Calculated properties

Formula & Space group & System & Method & Remark & Result \\
\hline
CaCo$_{2}$Pb$_{2}$ & I4/mmm, no. 139 & - & PET-OMat-S (machine-learned potential) & - & volume 22 Å³/atom \\
In$_{2}$AlN$_{2}$P & P3m1, no. 156 & - & LAK & - & density of states within about 0.4 eV of the Fermi level 0.040 states/eV per atom \\
La$_{5}$BiS$_{4}$ & I4/mmm, no. 139 & - & r²SCAN+rVV10 & - & permittivity at 633 nm (ε1) 1.0; permittivity at 633 nm (ε2) 3.3 \\
HgCd2Se2S & Cmc21 & - & HSE06 & - & complexity factor of the holes in HSE06 1.0; hole mass in HSE06, in the lightest direction 0.73 mₑ; hole mass in HSE06, in the heaviest direction 1.00 mₑ; least vertical distance from the holes' band to the next, near its edge, in HSE06 0.03 eV; assured complexity factor of the holes in HSE06 1.0; assured density-of-states mass of the holes in HSE06 0.89 mₑ \\
Sr$_{2}$CeNpP$_{4}$ & P2/m, no. 10 & - & r²SCAN+rVV10 shifted to the HSE06 gap & - & refractive index at 589 nm (at 5° from a) 3.23; refractive index at 589 nm (along b) 3.29; refractive index at 589 nm (nearly perpendicular to the ab plane) 3.15 \\
cubic gallium phosphide & - & - & r2SCAN & - & band edge's slope at 300 K (valence edge at a fixed lattice) 0.14 meV/K; band edge's zero point shift (valence edge at a fixed lattice) 31 meV; band edge's shift at 300 K (valence edge at a fixed lattice) 58 meV \\
paraelectric tin thiohypodiphosphate & - & - & r2SCAN & - & mean phonon frequency (Sn) 71 cm-1; mean phonon frequency (P) 405 cm-1; mean phonon frequency (S) 228 cm-1 \\
Pt$_{9}$InSb$_{2}$ & P4/mmm, no. 123 & - & r2SCAN & - & electrons per atom (filled shells, Pt 5d) 9.1; band centre from the Fermi level (filled shells, Pt 5d) -3.66 eV; electrons per atom (filled shells, In 5s) 1.2; band centre from the Fermi level (filled shells, In 5s) -6.95 eV; electrons per atom (filled shells, In 5p) 2.0; band centre from the Fermi level (filled shells, In 5p) -5.20 eV \\
CdP2O6 & C2/c & - & r2SCAN & - & strongest infrared line 1024 cm-1; strongest infrared line's intensity 908 km/mol; total infrared intensity 6288 km/mol; highest polar longitudinal frequency 1360 cm-1 \\
La$_{2}$CoCu & P4/mmm, no. 123 & - & r2SCAN & - & interband ε2 (0.5 eV) 51; interband ε2 (0.75 eV) 26; interband ε2 (1 eV) 23; interband ε2 (1.25 eV) 20; interband ε2 (1.5 eV) 18; interband ε2 (2 eV) 16 \\
CuSi$_{2}$P$_{3}$ & Cc, no. 9 & antisite copper on the silicon sublattice (Cu$_{Si}$), at (0.01, 0.25, 0.5) on Wyckoff site 4a, growth optimized to form this defect & r²SCAN with HSE06 band edges & further charges may be stable & formation energy with Fermi level at valence band top (charge 0) 1.80 eV; formation energy with Fermi level at valence band top (charge -1) 1.85 eV; formation energy with Fermi level at valence band top (charge -2) 2.36 eV; formation energy with Fermi level at valence band top (charge -3) 3.24 eV \\
Hf$_{2}$(CN$_{2}$)N$_{2}$ & P$\bar{3}$m1, no. 164 & - & HSE06, on r²SCAN's cells & - & slope of the HSE06 band gap with pressure 14 meV per GPa; HSE06 gap's slope with the logarithm of the volume -2.64 eV \\
ZnCoCr4O8 & F-43m & at 300 K & r²SCAN+U & - & frequency below which heat is carried in 100 nm grains (50%) 123 cm-1; frequency below which heat is carried in 100 nm grains (90%) 276 cm-1 \\
Ba$_{5}$(AsO$_{4}$)$_{2}$(SO$_{4}$)S & Pm, no. 6 & - & r2SCAN & - & elastic constant (C11) 89.2 GPa; elastic constant (C12) 41.8 GPa; elastic constant (C13) 33.9 GPa; elastic constant (C22) 104 GPa; elastic constant (C23) 42.2 GPa; elastic constant (C33) 89.2 GPa \\
CuCrV4O12 & C2 & - & HSE06 & - & sizes of the largest moments within atomic spheres (Cr) 2.41 μB \\
CrVS$_{3}$ & R$\bar{3}$, no. 148 & - & r²SCAN shifted to the HSE06 gap & - & refractive index at 589 nm (across c) 3.79; refractive index at 589 nm (along c) 3.44 \\
Zr$_{2}$PdGe$_{2}$ & C2/m, no. 12 & - & r2SCAN & - & colour CIELAB (L*) 76; colour CIELAB (a*) 1; colour CIELAB (b*) 5; colour CIELAB (C*) 5 \\
LiHoO$_{2}$ & P2$_{1}$/c, no. 14 & hole transport & r²SCAN with spin–orbit coupling & - & highest power factor over relaxation time (300 K) 48 ×10¹⁰ W/(m K² s); highest power factor over relaxation time (600 K) 61 ×10¹⁰ W/(m K² s); highest power factor over relaxation time (900 K) 61 ×10¹⁰ W/(m K² s) \\
rhombohedral lanthanum aluminate & - & nitrogen–vacancy defect pair (N$_{O}$–V$_{La}$) & PBE0 & - & binding energy (positive if they attract) (N_O(+3) + v_La(0) → N_O–v_La(+3)) 4.14 eV; binding energy (positive if they attract) (N_O(+3) + v_La(-1) → N_O–v_La(+2)) 4.40 eV; binding energy (positive if they attract) (N_O(+3) + v_La(-2) → N_O–v_La(+1)) 3.64 eV; binding energy (positive if they attract) (N_O(0) + v_La(-3) → N_O–v_La(-3)) 0.27 eV; binding energy (positive if they attract) (N_O(-1) + v_La(-3) → N_O–v_La(-4)) -0.51 eV \\
ScPdCu & Cmcm & - & MACE-MPA-0 (machine-learned potential) & - & lowest optical phonon at the zone centre (negative if imaginary) 49.58 cm⁻¹ \\
RhPt$_{12}$Cu$_{3}$ & P4/mmm, no. 123 & - & r2SCAN & - & magnetisation 0.12 T; spin polarisation at Fermi level -12 % \\
NbMo2Rh & Ama2 & - & HSE06 & - & formation energy -0.1 eV/atom \\
Fe$_{3}$GaN & Cmcm, no. 63 & - & PBEsol & - & density 8.151 g/cm³; mean distance to the nearest neighbour 1.985 Å; lattice constant a 2.730 Å; lattice constant b 9.796 Å; lattice constant c 7.656 Å; mean distance from the Fe site to its 2 nearest neighbours 1.885 Å \\
lanthanum oxyorthosilicate & P2$_{1}$/c, no. 14 & neutral vacancy on the oxygen sublattice (V$_{O}$), 4e (0.23, 0.25, 0.3), O-rich environment & r2SCAN & - & formation energy 6.2 eV \\